Simulation summary

Task: estimate the r2SCAN+U+rVV10 result for α-VTeO4 [P21/c].
Answer: shear modulus G 32.9 GPa, Young's modulus 79.9 GPa, Poisson ratio 0.21, density ρ 5.19 g/cm³, incompressibility K 37.3 GPa and elastic anisotropy index Aᵁ 4.3